First-principles data

According to r2SCAN with HSE06 band edges, an oxygen-for-tellurium substitution (OTe) in marcasite-type OsTe2 (defect formation energy minimized over growth conditions) (remark: further charges may be stable) has a formation energy with Fermi level in mid gap of 3.48 eV.

At the hybrid DFT (HSE06) level, Ca2Rh3IrSn4 in P-4m2 shows a computed band gap of 0.00 eV.